Computed values

* hafnium tin platinum sulfide (HfSnPtS$_{6}$) (No. 156): r2SCAN+rVV10 unit cell volume 192.7 Å³, number of formula units Z 1
* niobium zinc tin carbide (Nb$_{4}$ZnSnC$_{2}$) (No. 187): r²SCAN volume of the conventional unit cell 121.5 Å³, number of atoms in the cell 8
* Pd2ZnPb2 (Cmce): r2SCAN+rVV10 unit-cell volume 397.0 Å³, number of atoms in the cell 20
* intermetallic TiPd$_{2}$Pt$_{5}$ (No. 55): r²SCAN unit-cell volume (Z = 2) 241.4 Å³
* chromium iron iodide (CrFeI$_{4}$) (No. 8): vdW-DF2 cell volume V (Z = 2) 428.9 Å³
* Sn$_{4}$S$_{5}$Te$_{2}$Se (No. 8): PET-OMat-S (machine-learned potential) cell volume V 657.8 Å³, number of formula units Z 2
* Mg$_{2}$BiSbN$_{4}$ (No. 31): GGA-PBEsol unit cell volume 241.0 Å³, number of formula units Z 2, volume per atom 15.06 Å³
* matlockite-type yttrium oxide chloride: PET-OMat-S+D3(BJ) (machine-learned potential) unit cell volume (Z = 2) 99.42 Å³
* germanium(IV) selenide (GeSe$_{2}$) (No. 43): r²SCAN volume of the unit cell (72 atoms) 2191 Å³, volume per atom 30.43 Å³
* rocksalt tantalum monocarbide: MS2 unit cell volume 87.97 Å³, number of atoms in the cell 8, volume per atom 11.00 Å³
* SmNpN2Te (P21/m): r²SCAN cell volume (Z = 2) 212.4 Å³, volume per atom 21.24 Å³
* CdI2-type FeBr2 (P-3m1): r2SCAN+rVV10 volume of the conventional unit cell (Z = 1) 73.74 Å³
* intermetallic WRu$_{2}$Zn (No. 123): r2SCAN-L unit cell volume 57.48 Å³, number of atoms in the cell 4
* mercury zinc telluride (Hg$_{3}$Zn$_{2}$Te$_{5}$) (No. 5): optB88-vdW unit cell volume (20 atoms) 686.2 Å³
* RbKNb2O6 (Amm2): MS0 cell volume 273.2 Å³, number of formula units Z 2, volume per atom 13.66 Å³
* hafnium nickel germanide (HfNiGe) (No. 62): r²SCAN unit cell volume (12 atoms) 181.6 Å³, volume per atom 15.13 Å³
* strontium silver zinc arsenide (Sr$_{3}$Ag$_{2}$Zn$_{2}$As$_{4}$) (No. 164): PET-OMAD-S (machine-learned potential) cell volume (11 atoms) 256.8 Å³, volume per atom 23.34 Å³
* Ba2Sn2Se3S (Pm): r2SCAN+rVV10 volume of the conventional unit cell 241.4 Å³, number of atoms in the cell 8
* InB$_{3}$O$_{6}$ (No. 72): r²SCAN unit cell volume (40 atoms) 370.0 Å³
* intermetallic NbCo$_{2}$Ni (No. 166): r²SCAN unit cell volume (hexagonal axes) 428.0 Å³, number of formula units Z 9
* Sc2IrAg (Fm-3m): GGA-PBEsol volume of the conventional unit cell 280.5 Å³, number of formula units Z 4
* Mg$_{2}$TiSiO$_{6}$ (No. 8): MACE-MPA-0 (machine-learned potential) volume of the conventional unit cell 202.9 Å³, number of formula units Z 2
* RuPt3Al4 (P4/mmm): HSE06 conventional cell volume 111.7 Å³, number of atoms in the cell 8
* intermetallic Bi$_{2}$Pd (No. 139): PBE+D3(BJ) volume of the conventional unit cell (6 atoms) 144.0 Å³